Calculated properties

Calculations on rhombohedral Ba$_{4}$RhO$_{6}$ (R$\bar{3}$c, no. 167) with HSE06 yield a computed smallest direct band-gap energy E$_{g}$,dir of 1.51 eV.

Calculations on triclinic ordered Ba$_{0.5}$Sr$_{0.5}$Si$_{2}$O$_{2}$N$_{2}$ (P1, no. 1) with r2SCAN yield a N 2p orbital occupancy per atom of 4.6 and a nitrogen 2p band centre (filled states only, valence band top at zero) of -3.50 eV.

With rMGGAC, we obtain for hexagonal Fe$_{6}$AlGe$_{2}$ (P$\bar{6}$2m, no. 189) a net magnetization of 1.62 μB per atom.

Calculations on Ba2Ir2Ga (C2/c) with r2SCAN yield a Bader partial charge averaged over Ba sites of 1.16 e, a Bader partial charge averaged over Ir sites of -1.24 e and a Bader partial charge averaged over Ga sites of 0.17 e.

Calculations on Sr2Mg2Zn15 (R-3m) with r2SCAN yield a principal EFG component V$_{zz}$ at the Sr site of 0.59 ×10²¹ V/m², an asymmetry parameter of the electric field gradient at Sr of 0.00, an absolute value of eQV_zz/h at the strontium nucleus of 4.33 MHz, a position of the highest-frequency peak in the strontium NQR spectrum of 0.722 MHz, a principal EFG component V$_{zz}$ at the Mg site of 0.54 ×10²¹ V/m² and an asymmetry parameter of the electric field gradient at Mg of 0.00.

Calculations on conduction electrons in tetragonal Sr$_{3}$AlO$_{4}$F (I4/mcm, no. 140) with HSE06 with spin–orbit coupling yield a S at carrier concentration 1e+18 cm⁻³ and T = 300 K of -376 μV/K, a S at carrier concentration 1e+19 cm⁻³ and T = 300 K of -188 μV/K and a S at carrier concentration 1e+20 cm⁻³ and T = 300 K of -56 μV/K.

Calculations on ScPtAu2 (P4mm) with r2SCAN yield a principal EFG component V$_{zz}$ at the Sc site of 1.59 ×10²¹ V/m², an asymmetry parameter of the electric field gradient at Sc of 0.00, an absolute value of eQV_zz/h at the scandium nucleus of 8.44 MHz and a position of the highest-frequency peak in the scandium NQR spectrum of 1.81 MHz.

Calculations on tetragonal Rb$_{2}$TiBr$_{5}$ (P4/mmm, no. 123) with r2SCAN yield a mass per unit volume of 3.518 g cm⁻³, a mean NN distance of 2.853 Å, an a-axis length of 7.565 Å, a c-axis length of 5.099 Å and an average first-shell bond length around the Br site of 2.572 Å.